First-principles data

crystal, space group, method, remark, result
WNaOH3, "P-1, #2", WC, -, volume of the unit cell 124.8 Å³; number of atoms in the cell 12
Ag2V, "Cmcm, #63", PBEsol, not the ground state, cell volume 188.7 Å³; number of formula units Z 4
Pu3PaNa3Se8, "R-3m, #166", r²SCAN+rVV10, -, volume of the unit cell (hexagonal axes) 1262 Å³; number of formula units Z 3
EuNb6Sn4Ge, R-3m, PBE+U, -, volume of the conventional unit cell (hexagonal axes) 1538 Å³; number of formula units Z 6
Al2Mo3Nb3, "R32, #155", r2SCAN, -, "unit cell volume (hexagonal axes, 24 atoms) 389.6 Å³"
K2NaScF6, P4/mmm, PET-OMat-S (machine-learned potential), -, volume of the unit cell (Z = 1) 160.9 Å³
Al3Ga4P7, "R3m, #160", HISS, -, "unit-cell volume (hexagonal axes, 42 atoms) 845.8 Å³; volume per atom 20.14 Å³"
Al2Cu5Mg, "P4/mmm, #123", r2SCAN, -, unit cell volume (8 atoms) 103.5 Å³; volume per atom 12.94 Å³
Ni3Pd2Co2, "Imm2, #44", PBEsol, -, unit cell volume (Z = 2) 164.2 Å³; volume per atom 11.73 Å³
VTaCN, "P-3m1, #164", r2SCAN, -, unit cell volume 81.24 Å³; number of formula units Z 2
Li2SrCr2Se5, C2/m, r2SCAN, -, unit-cell volume 840.0 Å³; number of atoms in the cell 40
HZO, "I41/a, #88", SevenNet-l3i5 (machine-learned potential), -, unit cell volume (24 atoms) 276.4 Å³
Pt6SnZr, "Fm-3m, #225", PBEsol, -, cell volume V 513.0 Å³; number of atoms in the cell 32
lead(II) oxide, "P42/mcm, #132", r²SCAN+rVV10, -, cell volume V (8 atoms) 151.2 Å³
PbMgP2O8, "C2/m, #12", PET-OMAD-S (machine-learned potential), -, conventional cell volume (24 atoms) 290.3 Å³
Sn2FeMgCa2, "P4/nmm, #129", r2SCAN, -, volume of the conventional unit cell (12 atoms) 306.1 Å³; volume per atom 25.51 Å³
MnPb2F6, "Fmm2, #42", r²SCAN+U, -, unit cell volume 546.5 Å³; number of formula units Z 4
YCuF2Cl2, P4mm, PBE+D3(BJ), -, cell volume (Z = 1) 106.2 Å³
Ca3SiSe, "P3m1, #156", r2SCAN, -, unit cell volume (Z = 1) 143.4 Å³
HfZr3Ga2, Fmm2, MACE-MPA-0 (machine-learned potential), -, volume of the unit cell 482.8 Å³; number of formula units Z 4
vanadium pentasulfide, "Pmmn, #59", rVV10, -, unit cell volume 350.0 Å³; number of formula units Z 2; volume per atom 25.00 Å³
NaIO2Br2, Cmcm, SevenNet-0 (machine-learned potential), doubtful: it relaxed to a cell whose proportions differ from the given one's by over 8%, volume of the unit cell (24 atoms) 660.7 Å³
HgF2, Fm-3m, PBE, -, unit cell volume 179.8 Å³; number of atoms in the cell 12
AgNaBeSiSe4, "I-4, #82", PBEsol, -, volume of the conventional unit cell 359.2 Å³; number of formula units Z 2; volume per atom 22.45 Å³
Ni2Pd, "Fmmm, #69", PET-OMat-S (machine-learned potential), -, volume of the unit cell (12 atoms) 148.7 Å³; volume per atom 12.39 Å³
Al3Ga3As3Sb2P, "P31m, #157", PBEsol, -, cell volume V 289.8 Å³; number of formula units Z 1
Bi3K4, "Cmcm, #63", PBE, -, cell volume V 1245 Å³; number of atoms in the cell 28
Pb2CoTaO6, Fm-3m, r2SCAN, -, unit cell volume (40 atoms) 478.8 Å³
Sn4Hg4EuSr, "P4mm, #99", SevenNet-l3i5 (machine-learned potential), -, conventional cell volume 292.4 Å³; number of atoms in the cell 10
Zn3SSeTe, "Imm2, #44", Stillinger-Weber (force field), -, unit cell volume (Z = 2) 286.1 Å³; volume per atom 23.84 Å³
AlSrBO4, "Cc, #9", PBE, -, cell volume V (28 atoms) 337.7 Å³
Ni4PdW, "F-43m, #216", optB88-vdW, -, volume of the unit cell 290.6 Å³; number of atoms in the cell 24